1. InV2O6(010) surface (space group P-1, no. 2), O-terminated, with V beneath, from the bulk band edges: HSE06 surface ionization energy 6.53 eV
2. In7PAs6 (space group R3m, no. 160), at 8 gigapascals: WC theoretical band gap E_g 0.33 eV
3. CsCe2Br7 (space group Pnma, no. 62): r2SCAN+U width of the fully spin-polarized energy window below the VBM 1.17 eV, opposite-spin CBM relative to the overall CBM 0.86 eV
4. Sr2IrH5 (space group I4mm, no. 107), uniaxial [001] strain of +3.6%, laterally clamped: evGW@r2SCAN theoretical band gap E_g 1.97 eV
5. Na2CrIr2S6 (space group C2/m, no. 12): r²SCAN Fermi-level DOS including spin-orbit effects 0.52 per eV per atom, E_coh (SOC) 4.13 eV/atom
6. Ta2NiS4 (space group P-3m1, no. 164): HSE06 theoretical band gap E_g 0.00 eV
7. SrAl2Ge2 (space group P-3m1, no. 164), mobile electrons: r2SCAN + spin-orbit coupling (remark: The undoped crystal's own electrons and holes change the coefficient by 10 μV/K or more up to 10²⁰ per cm³ at 300 K, up to 10²⁰ at 600 K and up to 10²⁰ at 900 K, and the second set's often at heavier doping and lower temperature too. Those values hang on the overlap, and on giving electrons and holes the same relaxation time. r2SCAN can close a real gap. HSE06 gives these bands no gap) (S²σ/τ)_max at T = 300 K 11 ×10¹⁰ W/(m K² s), (S²σ/τ)_max at T = 600 K 38 ×10¹⁰ W/(m K² s), (S²σ/τ)_max at T = 900 K 71 ×10¹⁰ W/(m K² s)
8. CsBaVTe4 (space group P2_1/m, no. 11): r2SCAN+rVV10 theoretical lowest direct energy gap with spin–orbit effects 0.74 eV